When calcia [P6_3/mmc] is calculated with r2SCAN meta-GGA, the volume of the conventional unit cell (4 atoms) is 65.48 Å³ and the volume per atom is 16.37 Å³. When Mg7Rh [R-3m] is calculated with r2SCAN meta-GGA, the volume of the conventional unit cell (hexagonal axes, 24 atoms) is 469.2 Å³. We ran r2SCAN meta-GGA on SmHfZr4GeNbO16 [P222_1] and found that its volume of the conventional unit cell (Z = 2) is 553.9 Å³. We ran GGA-PBEsol on Zn7Se5Te2 [R3m] and found that its volume of the conventional unit cell (hexagonal axes) is 1004 Å³, its number of atoms in the cell is 42 and its volume per atom is 23.90 Å³. We ran GGA-PBE on CaPb3 [Pm-3m] and found that its volume of the conventional unit cell (Z = 1) is 122.3 Å³ and its volume per atom is 30.57 Å³. We ran r2SCAN meta-GGA on YMnIr [P1] and found that its volume of the conventional unit cell (12 atoms) is 217.2 Å³. We ran GGA-PBEsol on Mn2AlC [P6_3/mmc] and found that its volume of the conventional unit cell (Z = 2) is 84.80 Å³. We ran r2SCAN meta-GGA on Rh6ZnIn5 [Cmmm] and found that its volume of the conventional unit cell (Z = 2) is 382.3 Å³.